DFT results

Compound, Space group, Method, Result
ScAl2N3, I4cm, r2SCAN meta-GGA, unit-cell volume (Z = 8) 546.2 Å³
zincite (ZnO), -, PBE+D3(BJ), cell volume (Z = 2) 48.64 Å³
SnSSe, P3m1, MACE-MPA-0+D3(BJ) (machine-learned potential), unit cell volume (9 atoms) 216.2 Å³
BaZnF4, R-3m, PET-MAD-S 1.6 (machine-learned potential), "unit cell volume (hexagonal axes, 18 atoms) 268.8 Å³"
V2CuC, R-3m, r²SCAN+SOC, unit cell volume (hexagonal axes) 135.9 Å³; number of formula units Z 3
HfTa2O6, P-3m1, DFT (PBE), volume of the conventional unit cell 94.70 Å³; number of atoms in the cell 9
InAsTe3, C2/m, r2SCAN meta-GGA, cell volume (20 atoms) 672.6 Å³
Ta9Co2S6, P-62m, r2SCAN meta-GGA, volume of the conventional unit cell 302.7 Å³; number of atoms in the cell 17
Y2ScNbO7, Cm, DFT (PBE), volume of the conventional unit cell 353.5 Å³; number of atoms in the cell 22
Rb2GeClBr3, Immm, PBEsol+D3(BJ), unit cell volume (14 atoms) 453.9 Å³; volume per atom 32.42 Å³
TiGe, F-43m, DFT (PBEsol), unit cell volume 191.4 Å³; number of formula units Z 4; volume per atom 23.92 Å³
CdSn2I6, C2/m, r²SCAN+rVV10, unit cell volume 703.3 Å³; number of formula units Z 2